DFT results

At the HSEsol level, Rb2I3O8(IO3) [P63] shows a volume of the conventional unit cell (34 atoms) of 589.6 Å³.
At the r2SCAN level, CaSF6 [C2/m, #12] shows a unit-cell volume of 245.4 Å³ and a number of formula units Z of 2.
According to r2SCAN+rVV10, Pt4TaS6Se4 [P3m1, #156] has a conventional cell volume of 303.9 Å³, a number of formula units Z of 1 and a volume per atom of 20.26 Å³.
According to rev-vdW-DF2, BSe [P-3m1] has a cell volume (4 atoms) of 65.92 Å³.
At the PET-OMat-S (machine-learned potential) level, In2Cu2Sr2Se5S [Cm, #8] shows a unit cell volume of 572.5 Å³ and a number of formula units Z of 2.
At the r2SCAN+rVV10 level, Ag2Cs2Cl5 [P4/mmm, #123] shows a volume of the conventional unit cell of 265.9 Å³ and a number of atoms in the cell of 9.
At the PBEsol level, MgCd2S3 [P-3m1] shows a unit-cell volume (Z = 1) of 114.1 Å³.
According to PBEsol, InCu3AuPd [P3m1, #156] has a cell volume V of 85.60 Å³ and a number of formula units Z of 1.
According to GFN1-xTB (tight binding), Ge3Sn5 [Cm] has a unit cell volume (16 atoms) of 473.1 Å³.
At the AM05 level, AlCr3 [Pm-3n, #223] shows a volume of the conventional unit cell (8 atoms) of 93.59 Å³ and a volume per atom of 11.70 Å³.
At the r2SCAN+rVV10 level, zinc-blende SiGe shows a cell volume of 170.3 Å³, a number of formula units Z of 4 and a volume per atom of 21.29 Å³.
According to r2SCAN, Zr3NiGe3 [C2/m] has a volume of the unit cell of 487.5 Å³ and a number of atoms in the cell of 28.
According to r2SCAN, rock-salt LaAs has a unit cell volume of 238.5 Å³, a number of formula units Z of 4 and a volume per atom of 29.81 Å³.
At the HSE06 level, GaCo2Y3 [P4/mmm, #123] shows a volume of the conventional unit cell (6 atoms) of 129.0 Å³.
At the SevenNet-0 (machine-learned potential) level, NbOS [Cmmm, #65] shows a unit cell volume (Z = 4) of 189.3 Å³.
At the PBEsol level, InGaNb2O8 [P2] shows a cell volume of 136.0 Å³, a number of formula units Z of 1 and a volume per atom of 11.33 Å³.